First-principles data

Measurements on SnS2 (CdI2 type, P-3m1) find a size of the birefringence of 0.69 (single crystal, at 690 nm). Measurements on SnS2 (P-3m1) find an electronic permittivity of 7.6 (in the basal plane, infrared reflectivity) and a refractive index of 2.85 (at 589 nm, middle principal value). When SnS2 (stannic sulfide) (space group Fd-3m, cubic) is calculated with r2SCAN+D3(BJ), the lowest zone-center optical phonon frequency (negative if imaginary) is 63.13 cm^-1, the mean high-frequency relative permittivity is 6.446, the isotropically averaged refractive index n(λ → ∞) is 2.539 and the ne − no is 0.000.

When Y2C(0001) on top of cubic ZrO2(111) is calculated with r2SCAN+rVV10, the shortest distance across the interface is 2.59 angstrom and the interface dipole potential is 0.792 eV.